Simulation summary

[DFT (PBEsol)] L12 NbRu3: volume of the conventional unit cell (4 atoms) = 57.09 Å³, volume per atom = 14.27 Å³
[optB88-vdW] Ba4Ru3O10 (space group Cmce): volume of the conventional unit cell = 1009 Å³, number of formula units Z = 4, volume per atom = 14.84 Å³